Calculated properties

Q: What does r²SCAN and r²SCAN+rVV10 give for InAlSb2 in No. 122?
A: The n (E ⊥ c) is 3.476 and the refractive index for light polarized along the c axis is 3.443.

Q: What does r²SCAN+U give for BaMnSi3O9 in No. 188?
A: The Ba-site Vzz is 16.6 ×10²¹ V/m², the EFG asymmetry parameter η at the Ba site is 0.00, the magnitude of the Ba quadrupole coupling constant is 94.5 MHz, the highest-frequency Ba NQR line is 47.3 MHz, the Mn-site Vzz is 0.23 ×10²¹ V/m² and the EFG asymmetry parameter η at the Mn site is 0.02.

Task: estimate the DFT (PBEsol) result for BaV5O8 in P4/m.
Answer: formation energy from the elements -2.5 eV atom⁻¹

Task: estimate the r2SCAN meta-GGA result for DyRuB2 in No. 62.
Answer: CIE L* 76, a* -1, CIELAB b* 9 and CIE 1976 a,b chroma 9

Task: estimate the HSE06 hybrid DFT result for a (1 0 0)-oriented surface of Mg2AuGaSe4 in No. 121 (8.9 Å thick).
Answer: calculated direct gap Eg,dir 2.219 eV

Q: What does HSE06 hybrid DFT give for DyCu6O8Cl in No. 225 (remark: 4f moments left out)?
A: The magnitude of the largest Cu magnetic moment within atomic spheres is 0.72 μB.

Task: estimate the r2SCAN meta-GGA result for Sr3Sc4O9 in No. 146.
Answer: calculated Eg (nonpolar reference) 4.09 eV

Q: What does DFT (PBEsol) give for SrSnSSe in No. 25?
A: The lowest zone-centre optic mode frequency (negative when imaginary) is 39.28 cm⁻¹.

Q: What does r²SCAN+U give for clinopyroxene CaNiGe2O6?
A: The energy above the convex hull is 6 meV atom⁻¹ and the crystal density is 4.79 g cm⁻³.

Q: What does rVV10 give for C14H10Cl4FeO2S7 in P-1?
A: The lowest zone-centre optic mode frequency (negative when imaginary) is 24.76 cm⁻¹.

Task: estimate the r2SCAN meta-GGA result for RbMgCdF6 in No. 12.
Answer: formation energy from the elements -2.7 eV atom⁻¹

Q: What does r2SCAN meta-GGA give for WRu7 in No. 187 (at T = 300 K) (remark: metallic, and in good metals electrons carry most of the heat; the lattice part leaves out scattering by electrons, so may be too high)?
A: The electronic heat conductivity λe at room temperature by the Wiedemann–Franz–Lorenz law is 51 W/m-K, the lattice thermal conductivity along the a axis is 18 W/m-K, the κL along b is 18 W/m-K and the c-axis phonon thermal conductivity kph is 21 W/m-K.

Task: estimate the PBEsol+DMFT at 600 K with J = 0.55 eV and a fixed double counting result for Cr3GeC in No. 63 (j: 0.55, double counting: fixed, bands: pbesol, kelvin: 600).
Answer: spectral weight on magnetic ions normalised to the total at the poorer edge of the DMFT energy gap, assigned 0 if there is no gap or a broad band sets it 0.00 %

Task: estimate the r2SCAN meta-GGA result for La8PdGa2 in No. 12.
Answer: second-order elastic constant C11 49.3 GPa, second-order elastic constant C12 31.7 GPa, second-order elastic constant C13 25.9 GPa, second-order elastic constant C22 66.1 GPa, second-order elastic constant C23 37.7 GPa and second-order elastic constant C33 54.9 GPa

Task: estimate the r²SCAN+rVV10 with HSE06 band edges result for N on O's site in beta-PbO in Pbcm (in the growth that favours it most).
Answer: E_form at the VBM (q = +2) 1.05 eV, E_form at the VBM (q = 0) 3.11 eV and E_form at the VBM (q = -1) 4.25 eV

Task: estimate the HSE12s result for C17H10N5O8S4 in P-1.
Answer: calculated direct gap Eg,dir 0.948 eV